First-principles data

anti-ThCr2Si2-type Gd$_{2}$BiO$_{2}$, +1% equibiaxial strain in (001)
functional: DFT-PBEsol
density of states within about 0.2 eV of the Fermi level: 0.142 states/eV per atom
spin polarisation near the Fermi level: -10.13 %
largest spin moment on one atom: 6.833 μB
energy relative to the unstrained cell: 2.128 meV/atom
mean in-plane stress, positive in tension: 1.660 GPa

orthorhombic ordered In$_{0.5}$Al$_{0.5}$P (space group Pmmn)
functional: hybrid DFT (HSE06)
density of states within about 0.2 eV of the Fermi level: 0.313 states/eV per atom

tetragonal TaB$_{2}$ (space group I4$_{1}$/amd)
functional: LAK
density of states within about 0.2 eV of the Fermi level: 0.293 states/eV per atom

RuB, thin (11$\bar{2}$0)-oriented layer, roughly 7 Å in thickness, outermost Ru sites occupied by Co
functional: DFT-PBEsol
density of states within about 0.2 eV of the Fermi level: 0.477 states/eV per atom
spin polarisation near the Fermi level: -25.10 %
largest spin moment on one atom: 0.515 μB

orthorhombic GdRu$_{2}$B$_{2}$ (space group Fddd), (0 0 1) slab, film 4.9 angstroms in thickness
functional: PBEsol+U+SOC
density of states within about 0.2 eV of the Fermi level: 0.480 states/eV per atom
largest spin moment on one atom: 6.864 μB
largest orbital moment on one atom, in size: 0.004 μB

BaSr3Zn2 (space group P4mm), (110) surface, 8.3 Å film
functional: DFT-PBEsol
remark: doubtful
density of states within about 0.2 eV of the Fermi level: 1.024 states/eV per atom

In2Se (space group C2/m), +2.4% biaxial strain in the (100) plane
functional: DFT (r2SCAN)
density of states within about 0.2 eV of the Fermi level: 0.126 states/eV per atom

BaSr2CdSb2O (space group I4mm)
functional: DFT-PBEsol
density of states within about 0.2 eV of the Fermi level: 0.232 states/eV per atom